r2SCAN run on tetragonal LaCuNb2O7 (space group P4/mmm) finished: magnetic moment = 0.00 μB per formula unit
r2SCAN+rVV10 run on rhombohedral Sc2In2N (space group R-3m) finished: magnetic moment = 0.00 μB per formula unit
r2SCAN run on tetragonal MgNiRh2 (space group P4/mmm) finished: magnetic moment = 0.00 μB per formula unit
vdW-DF3-opt2 run on monoclinic NaGaS2 (space group C2/c) finished: magnetic moment = 0.00 μB per formula unit
PBEsol run on tetragonal Y2Co5Sb2 (space group P4/mmm) (remark: another spin order may be lower) finished: magnetic moment = 4.16 μB per formula unit
r2SCAN run on Tl2BiInS4 (space group R-3m) finished: magnetic moment = 0.00 μB per formula unit
r2SCAN+U run on rhombohedral MnZr(BO3)2 (space group R-3) finished: magnetic moment = 0.00 μB per formula unit
PBEsol run on Gd2Bi4O8ICl (space group I4/mmm) (remark: another spin order may be lower) finished: magnetic moment = 14.00 μB per formula unit
r2SCAN run on Ca2CuIn (space group Amm2) finished: magnetic moment = 0.00 μB per formula unit
PBE run on BaHo2CuO5 (space group Pnma) (remark: in its own antiferromagnetic order; 4f moments left out) finished: magnetic moment = 0.00 μB per formula unit
HSE06 run on FeAu (space group P4/nmm) finished: magnetic moment = 3.25 μB per formula unit
r2SCAN run on YCr2SiC (space group Cmcm) finished: magnetic moment = 0.00 μB per formula unit
PBEsol run on orthorhombic ScFeO3 (space group Amm2) (remark: not the ground state) finished: magnetic moment = 4.25 μB per formula unit
PBEsol run on tetragonal La5Si2HI (space group I4/mcm) finished: magnetic moment = 0.00 μB per formula unit
HSE06+D3 run on orthorhombic TlAlSi2As4 (space group Ima2) finished: magnetic moment = 0.00 μB per formula unit
r2SCAN+U run on Ruddlesden-Popper K3Mn2F7 finished: magnetic moment = 0.00 μB per formula unit